First-principles data

[DFT (PBE)] Li5Al2Cr3O10 (space group P-1): theoretical band gap Eg = 2.0 eV
[r2SCAN meta-GGA] Li3AcBi2 (space group P-3m1): theoretical band gap Eg = 0.5 eV
[r2SCAN+U] trigonal CdNiF₆ (space group P312): theoretical band gap Eg = 2.2 eV
[r2SCAN meta-GGA] cubic praseodymium(III) oxide (remark: 4f levels left out): theoretical band gap Eg = 4.1 eV; vs lab value: Pr2O3 (phase not stated): band gap = 3.8 eV